Computed values

hydrogenated amorphous silicon, with 10% H, H vacancy, mean over sites / HSE06 hybrid DFT (remark: this method failed its lab check in oxides; a learned potential made the glass) / effective Hubbard U in charge state 0 0.15 eV
Si4N2O5 glass, Co interstitial, mean across sites / HSE06 hybrid DFT (remark: this method failed its lab check in oxides; a learned potential made the glass; HSE06 spreads holes too much in silica) / effective Hubbard U in charge state +1 1.88 eV